Task: estimate the DFT-r2SCAN result for Sr3ReH7 (P63/mmc).
Answer: formation energy -0.52 eV/atom

Q: What does SevenNet-0+D3(BJ) (machine-learned potential) give for tetragonal Ga₄PAs₂Sb (I4̄)?
A: The formation energy is -0.26 eV/atom.

Task: estimate the WC result for tetragonal PdTi (P4/nmm).
Answer: density of states within about 0.2 eV of the Fermi level 1.085 states/eV per atom and mean Fermi velocity 2.559 10⁵ m/s

Q: What does r²SCAN+rVV10 give for trigonal MgCl₂(0001) on rhombohedral Sr₃V₂O₈(0001)?
A: The work of separation is 0.232 J/m², the shortest distance across is 3.14 Å and the interface dipole is 0.0474 eV.